DFT results

At the r2SCAN+rVV10 level, MgP4 (P21/c) shows a highest AO figure of merit for longitudinal acoustic waves of 22.95 10⁻¹⁵ s³/kg, a maximum n⁷p²/(ρv) for Brillouin scattering of 2425 10⁻⁹ m² s/kg, an orientation-averaged dn/dp of 18.97 10⁻³ per GPa and a highest photoelastic stress coefficient of 19.34 per TPa.
According to r2SCAN+rVV10, Cu2ZnSiSe4 (Pmn21) has a highest AO figure of merit for longitudinal acoustic waves of 15.03 10⁻¹⁵ s³/kg, a maximum n⁷p²/(ρv) for Brillouin scattering of 136 10⁻⁹ m² s/kg, an orientation-averaged dn/dp of -4.00 10⁻³ per GPa and a highest photoelastic stress coefficient of 28.18 per TPa.